Within HSE06+D3(BJ), ZrTaSnSe₆ (space group P3m1) is found to have an elastic stiffness constant C33 of 61.08 GPa, an elastic stiffness constant C44 of 19.05 GPa and a Poisson's ratio (Voigt–Reuss–Hill average) of 0.223.
Within r2SCAN+rVV10, scheelite-type CaMoO₄ (space group I4₁/a) is found to have an elastic stiffness constant C33 of 140 GPa, an elastic stiffness constant C44 of 39.1 GPa and an elastic stiffness constant C66 of 48.4 GPa. In the lab, it shows a C33 of 126.5 GPa (tetragonal, single crystal, 298 K), a C44 of 36.9 GPa (single crystal, 293 K) and a C66 of 46.1 GPa (single crystal, 293 K).
Ba₄Al (space group I4/m) was studied in r²SCAN, where its elastic stiffness constant C33 equals 28.29 GPa, its elastic stiffness constant C44 equals 8.61 GPa and its Poisson's ratio (Voigt–Reuss–Hill average) equals 0.251.
Al6P2AsSb3 (space group P3m1) was studied in PBEsol, where its elastic stiffness constant C33 equals 134.0 GPa, its elastic stiffness constant C44 equals 26.08 GPa, its Poisson's ratio (Voigt–Reuss–Hill average) equals 0.281, its calculated Vickers hardness (empirical relation) equals 4.975 GPa, its longitudinal wave speed c_L in a polycrystal equals 5.431 km s⁻¹ and its polycrystalline shear wave velocity equals 2.999 km s⁻¹.